DFT results

C8H10FeN4O6S2 (P-1) was studied in r2SCAN+rVV10, where its net spin moment equals 0.13 μB per atom.
Within DFT-PBEsol, LiSrCuF6 (P312) (uniaxially strained by +0.75% along [1-100]) is found to have a net spin moment of 0.22 μB per atom.
Within PBE0, LuSc3O6 (Ia-3) is found to have a net spin moment of 0.00 μB per atom.
Within r2SCAN+U, NiTcO2 (C2/m) is found to have a net spin moment of 0.27 μB per atom.
CrRhAs2 (Pmn2_1) was studied in DFT-r2SCAN, where its net spin moment equals 0.65 μB per atom.
Within DFT-HSE06, LaYTiO5 (Pnma) is found to have a net spin moment of 0.00 μB per atom.
Within DFT-r2SCAN, Fe2IrGe (F-43m) is found to have a net spin moment of 1.40 μB per atom.
Within DFT-r2SCAN, Nb2FeB2 (Immm) is found to have a net spin moment of 0.42 μB per atom.
the MnFeAl2 (100) surface (I-4m2) (slab thickness = 5.4 Å) was studied in DFT-HSE06, where its net spin moment equals 1.58 μB per atom.
The (110) surface of Cr3Ru (P4/mmm) (8.0 Å film) was studied in r2SCAN+rVV10 (remark: doubtful: the run may have ended in a false, metastable or unconverged electronic or spin state), where its net spin moment equals 1.53 μB per atom.
Within DFT-HSE06, GaAlI4 (P21/c) is found to have a net spin moment of 0.00 μB per atom.
RbZnPuF6 (Imma) was studied in DFT-r2SCAN, where its net spin moment equals 0.56 μB per atom.
Within r2SCAN+U+rVV10, KMnVCl6 (P312) is found to have a net spin moment of 0.78 μB per atom.
RbAg2CrCl8 (P-1) was studied in r2SCAN+U+rVV10, where its net spin moment equals 0.00 μB per atom.
stannite copper manganese tin selenide (under biaxial strain of -1% in the (001) plane) was studied in optB88-vdW, where its net spin moment equals 0.61 μB per atom.
Ca8In2Bi (Immm) was studied in DFT-r2SCAN, where its net spin moment equals 0.14 μB per atom.
Within r2SCAN+U, sekaninaite (Fe2Al4Si5O18) is found to have a net spin moment of 0.00 μB per atom.
KLiO (Cmce) was studied in DFT-r2SCAN, where its net spin moment equals 0.00 μB per atom.
Within r2SCAN+rVV10, HgIn4Te3 (P2/c) is found to have a net spin moment of 0.00 μB per atom.
MnCuZnP2 (Cm) was studied in r2SCAN+rVV10, where its net spin moment equals 0.04 μB per atom.
Cs2RuO4 (Pnma) was studied in DFT-r2SCAN, where its net spin moment equals 0.00 μB per atom.
Within r2SCAN+U, Mg4NiO5 (C2/m) (remark: the magnetic order is undecided) is found to have a net spin moment of 0.20 μB per atom.
KNaCoCl4 (P2_1/m) was studied in r2SCAN+U+rVV10, where its net spin moment equals 0.00 μB per atom.
Within HSE06+D3, Rb2Na2Sn2Sb2BrCl (P-3m1) is found to have a net spin moment of 0.00 μB per atom.